DFT results

| crystal | symmetry | case | method | remark | result | observed |
|---|---|---|---|---|---|---|
| beta-Si₃N₄ | P6₃/m, #176 | defect pair of an O-on-N substitution and the H interstitial (O_N–Hᵢ) | HSE | - | metastable transition level above valence band (+2/+1) 4.07 eV; metastable transition level below conduction band (+2/+1) 1.70 eV; metastable transition level above valence band (-1/-2) 4.73 eV; metastable transition level below conduction band (-1/-2) 1.04 eV; metastable transition level above valence band (-2/-3) 5.59 eV; metastable transition level below conduction band (-2/-3) 0.19 eV | - |
| SnIn₂CaO₆ | R3, #146 | -0.75% biaxial strain in the (10-10) plane | HSE | - | theoretical smallest direct gap 3.455 eV | - |
| VO₅P | P4/n, #85 | - | r2SCAN+rVV10 | - | formation energy -2.48 eV/atom | VO5P (phase not stated): formation enthalpy = -1658.5 kJ/mol (298 K) |
| BaKAs | F4̄3m, #216 | - | GGA-PBEsol | doubtful | static dielectric constant 10.5 | - |
| Ba7Sc(BO3)6 | R-3 | - | r²SCAN | - | states at the Fermi level 0.37 per eV per atom | - |
| Zn₂CdMgO₄ | I4̄2m, #121 | - | r²SCAN | - | largest longitudinal e 0.99 C/m²; largest longitudinal d 8.7 pC/N; largest shear d 15.6 pC/N; size of hydrostatic d 0.0 pC/N; largest longitudinal g 98.2 mV m/N; largest thickness coupling k2 5.9 % | - |
| CuSr₂As₂ | C2/m, #12 | - | r2SCAN+rVV10 | - | permittivity at 633 nm (ε1) 15; permittivity at 633 nm (ε2) 13 | - |
| Al2O3 | - | H migration by the interstitial mechanism, θ-phase, charge +1 | RPA+ on r2SCAN's orbitals | this method missed its lab check | migration barrier (along [0 1 0]) 0.38 eV | - |
| Zn₃AuCa₂ | Cm, #8 | - | r²SCAN | - | nearest neighbours (Zn–Zn) 2.59 Å; nearest neighbours (Au–Zn) 2.65 Å; nearest neighbours (Ca–Au) 3.08 Å; nearest neighbours (Ca–Zn) 3.11 Å | - |
| AlSiSe₃ | P3̄1m, #162 | - | r2SCAN+rVV10 | - | shear modulus 21 GPa; Young's modulus 54 GPa | - |
| VCrCo | P4/nmm | - | r²SCAN | - | nearest neighbours (V–Co) 2.46 Å; nearest neighbours (Cr–Cr) 2.51 Å | - |
| ordered Sr₀.₇₅Ca₀.₂₅S | P4/mmm, #123 | P-on-S substitution (PS) (next to 6 Sr), 1 in 16 | HSE | doubtful: the run may have ended in a false, metastable or unconverged electronic or spin state | theoretical widest gap near the Fermi level 2.235 eV; theoretical gap between filled and empty levels 0.000 eV | - |
| AlZr₅ | P6̄2m, #189 | - | PET-OMAD-S (machine-learned potential) | - | volume 21.2 Å³/atom | - |
| VP₂ | C2/m, #12 | - | GGA-PBEsol | - | bulk modulus 168 GPa | - |
| UO2F2 | R-3m | sheet, 3 layers | r2SCAN+D3(BJ) | - | cleavage energy 0.21 J/m2 | - |
| Pd₃Ge | Immm, #71 | - | r²SCAN | - | permittivity at 633 nm (ε1) -8.5; permittivity at 633 nm (ε2) 13 | - |
| TaRb₂Te₃ | P1̄, #2 | - | r2SCAN+rVV10 | - | theoretical least direct gap 1.31 eV; theoretical band gap with spin-orbit coupling 1.25 eV | - |
| NiSi on Si(001), with segregated In | - | - | r2SCAN with HSE06 band edges | this method failed its lab check | electron barrier 0.59 eV; hole barrier 0.53 eV | - |
| CdCu₂GeSe₂S₂ | Fmm2, #42 | at 300 K | r²SCAN | - | median free path (heat carriers) 130 nm; median speed (heat carriers) 2.2 km/s; median lifetime (heat carriers) 61 ps | - |
| C₁₂H₁₀F₃N₃O | P1̄, #2 | - | HSE | - | theoretical least direct gap 4.73 eV; theoretical band gap with spin-orbit coupling 4.74 eV | - |
| ordered PtTa₀.₇₅Nb₀.₂₅ | I4/mmm, #139 | - | HSE | - | lowest optical phonon at the zone centre (negative if imaginary) 76.52 cm⁻¹ | - |
| Al₂Zn₃Te₆ | R3, #146 | (101̄0) face | r²SCAN | may be polar | surface energy 0.41 J/m2 | - |
| chalcopyrite-type CuPN₂(101) on skutterudite IrAs₃(100) | - | - | r2SCAN+rVV10 | - | work of separation 1.80 J/m²; shortest distance across 2.32 Å; interface dipole -0.51 eV | - |
| In₈SeS₅Cl₆ | Cm, #8 | S monovacancy (VS) | the study of a defect in HSE06 (with r2SCAN+rVV10's lattice and size correction) | - | defect's donor level by HSE06, below the conduction-band bottom 1.86 eV; defect's acceptor level by HSE06, above the valence-band top 2.29 eV; distance of the S vacancy's deepest level from a band edge, by HSE06 0.54 eV | - |